| Formula | Symmetry | Theory | Result | measured |
|---|---|---|---|---|
| BiNi₂InO₆ | R3 | r2SCAN+U | distance to the convex hull 0.0 meV per atom; theoretical density 7.70 g/cm³; DFT+SOC formation energy -1.299 eV/atom | - |
| SrZn2N2 | C2/m | r2SCAN | distance to the convex hull 32 meV per atom; cohesive energy 3.26 eV/atom; theoretical density 6.05 g/cm³ | - |
| PdZrTe₂ | P3m1 | r2SCAN+rVV10 | distance to the convex hull 0.0 meV per atom; cohesive energy 4.74 eV/atom; theoretical density 6.71 g/cm³; DFT+SOC formation energy -0.877 eV/atom | - |
| Ca₂CdNpO₆ | R3 | r2SCAN+U | distance to the convex hull 31 meV per atom; theoretical density 6.12 g/cm³ | - |
| SrAlTcO₅ | C2/c | r2SCAN | distance to the convex hull 60 meV per atom; cohesive energy 5.81 eV/atom; theoretical density 4.74 g/cm³ | - |
| SrTiV2O8 | C2/c | r2SCAN | distance to the convex hull 0.0 meV per atom; cohesive energy 6.18 eV/atom; theoretical density 3.55 g/cm³ | - |
| Yb5O4(SeO3)2Cl3 | C2/m | r2SCAN | distance to the convex hull 0.0 meV per atom; cohesive energy 4.92 eV/atom; theoretical density 6.91 g/cm³; DFT+SOC formation energy -2.572 eV/atom | - |
| RbKTiO₃ | P2₁/m | r2SCAN | distance to the convex hull 0.0 meV per atom; cohesive energy 5.11 eV/atom; theoretical density 3.67 g/cm³ | - |
| C₈H₅NiS₅ | P2₁ | r2SCAN+rVV10 | distance to the convex hull 272 meV per atom; cohesive energy 4.81 eV/atom; theoretical density 2.04 g/cm³ | - |
| CsRb2CoCl5 | I4/mcm | r2SCAN+U+rVV10 | distance to the convex hull 0.0 meV per atom; theoretical density 3.28 g/cm³ | - |
| CsC₄O₂N₂H₃S | C2/m | r2SCAN | distance to the convex hull 74 meV per atom; cohesive energy 4.93 eV/atom; theoretical density 2.50 g/cm³ | - |
| Ag2CoMnCl6 | R3 | r2SCAN+U | distance to the convex hull 33 meV per atom; theoretical density 4.16 g/cm³ | - |
| NaMgGaF6 | P-31c | r2SCAN | distance to the convex hull 4 meV per atom; cohesive energy 4.47 eV/atom; theoretical density 3.47 g/cm³ | - |
| RbCu2F7 | C2/c | r2SCAN | distance to the convex hull 70 meV per atom; cohesive energy 3.39 eV/atom; theoretical density 4.05 g/cm³ | - |
| LiCuIn₂S₄ | I4̄ | r2SCAN | distance to the convex hull 4 meV per atom; cohesive energy 3.64 eV/atom; theoretical density 4.06 g/cm³ | - |
| Ce₂TiWN₆ | P2₁/c | r2SCAN | distance to the convex hull 36 meV per atom; cohesive energy 6.31 eV/atom; theoretical density 8.23 g/cm³; DFT+SOC formation energy -1.375 eV/atom | - |
| Sr₃CdPtO₆ | R3̄c | r2SCAN | distance to the convex hull 0.0 meV per atom; cohesive energy 4.86 eV/atom; theoretical density 7.07 g/cm³; DFT+SOC formation energy -2.213 eV/atom | - |
| RbGePo3 | P-1 | r2SCAN+rVV10 | distance to the convex hull 48 meV per atom; cohesive energy 2.79 eV/atom; theoretical density 6.70 g/cm³; DFT+SOC formation energy -0.300 eV/atom | - |
| CsRbSnTeSe₂ | C2/m | r2SCAN+rVV10 | distance to the convex hull 19 meV per atom; cohesive energy 3.16 eV/atom; theoretical density 4.24 g/cm³; DFT+SOC formation energy -0.996 eV/atom | - |
| Ce4WO10 | I4/m | r2SCAN+U | distance to the convex hull 116 meV per atom; theoretical density 7.86 g/cm³ | - |
| RbPuWO₆ | Imma | r2SCAN | distance to the convex hull 81 meV per atom; cohesive energy 5.80 eV/atom; theoretical density 6.64 g/cm³; DFT+SOC formation energy -2.611 eV/atom | - |
| BaSnTeO₆ | P312 | r2SCAN | distance to the convex hull 0.0 meV per atom; cohesive energy 4.69 eV/atom; theoretical density 5.56 g/cm³; DFT+SOC formation energy -1.944 eV/atom | - |
| Pb₂O(CO₃) | P2₁2₁2₁ | r2SCAN | distance to the convex hull 0.0 meV per atom; cohesive energy 4.96 eV/atom; theoretical density 7.23 g/cm³; DFT+SOC formation energy -1.361 eV/atom | formation enthalpy -920.5 kJ/mol (298 K) |
| CuScTe₂ | C2/m | r2SCAN+rVV10 | distance to the convex hull 14 meV per atom; cohesive energy 4.25 eV/atom; theoretical density 6.04 g/cm³; DFT+SOC formation energy -0.902 eV/atom | - |
| FrAu₂As | Cmcm | r2SCAN+rVV10 | distance to the convex hull 19 meV per atom; theoretical density 8.74 g/cm³; DFT+SOC formation energy -0.338 eV/atom | - |
| BaNi₃V₂O₈(OH)₂ | R3̄m | r2SCAN+U | distance to the convex hull 0.0 meV per atom; theoretical density 4.60 g/cm³ | - |
| Rh₃SeI₇ | P3m1 | r2SCAN+rVV10 | distance to the convex hull 36 meV per atom; cohesive energy 3.10 eV/atom; theoretical density 6.50 g/cm³; DFT+SOC formation energy -0.333 eV/atom | - |
| LiPbCeBr₆ | P3̄1c | r2SCAN+U | distance to the convex hull 32 meV per atom; theoretical density 4.63 g/cm³ | - |
| Ag2Fe(BO3)2 | P-1 | r2SCAN+U | distance to the convex hull 69 meV per atom; theoretical density 5.47 g/cm³ | - |
| C10H8F5O4Re | P-1 | r2SCAN+rVV10 | distance to the convex hull 353 meV per atom; cohesive energy 4.93 eV/atom; theoretical density 2.82 g/cm³; DFT+SOC formation energy -0.651 eV/atom | - |
| Rb2CdP2Se6 | P21/c | r2SCAN+rVV10 | distance to the convex hull 0.0 meV per atom; cohesive energy 3.13 eV/atom; theoretical density 4.26 g/cm³ | density 4.18 g/cm³ (monoclinic, from X-ray cell) |
| Cs₃BiPa₂O₉ | P3̄m1 | r2SCAN | distance to the convex hull 18 meV per atom; cohesive energy 5.44 eV/atom; theoretical density 7.98 g/cm³; DFT+SOC formation energy -2.581 eV/atom | - |